Calculated properties

r2SCAN meta-GGA predicts that monoclinic RbAlBP2O9H in P21/c, no. 14 has a number of 2p electrons per boron atom in filled states of 1.1, a centroid of the occupied B 2p PDOS (E_VBM = 0) of -6.67 eV, a number of 3p electrons per phosphorus atom in filled states of 1.1, a centroid of the occupied P 3p PDOS (E_VBM = 0) of -5.40 eV, a number of 2p electrons per oxygen atom in filled states of 5.0 and a centroid of the occupied O 2p PDOS (E_VBM = 0) of -3.10 eV. GGA-PBEsol gives tetragonal W6TiTa in P4/mmm, no. 123 a lowest zone-centre optic mode frequency (negative when imaginary) of 128.1 cm⁻¹, a phonon-limited in-plane resistivity ρ_ab at 300 K of 4.522 μΩ-cm, a ρ_ph(300 K) along c of 4.500 μΩ-cm, an electron-phonon coupling strength λ of 0.198 and an electronic mean free path ℓ at 300 K of 19.80 nm. HSE06 hybrid DFT predicts that Ba3NpZr2O9 in P-3m1 has a computed energy gap of 3.36 eV. r2SCAN meta-GGA predicts that tetragonal Nb4N5 in I4/m, no. 87 has an average Nb Bader charge of 2.07 e and an average N Bader charge of -1.66 e. HSE06 hybrid DFT gives triclinic Zn2FeP2O8 in P-1, no. 2 an electronic dielectric constant of 2.79, a RI of 1.67, a Δn of 0.011, a R (below E_g) of 0.063 and an α_el of 14.0 Å³ per formula unit. r²SCAN+rVV10 predicts that trigonal IrMgKCl6 in P-31c, no. 163 has a hull distance of 26 meV atom⁻¹, a cohesive energy of 3.61 eV/atom, a crystallographic density D_x of 3.34 g/cm^3 and a formation energy per atom including spin-orbit coupling of -1.595 eV/atom. r²SCAN+U gives Zn2MnO3 in Cc (at 300 K) a lattice thermal conductivity along the a axis within a single 100 nm grain of 14 W/mK, a grain-interior phonon thermal conductivity parallel to b at 100 nm grain size of 14 W/mK and an intragrain lattice thermal conductivity along c for a grain size of 100 nm of 15 W/mK. r²SCAN + SOC gives Ni2Rh3Ir in P4/mmm an orbital contribution to the Ni magnetic moment with spins oriented along the c axis of 0.065 μB and a Ni orbital magnetic moment (spin quantization axis along a) of 0.047 μB.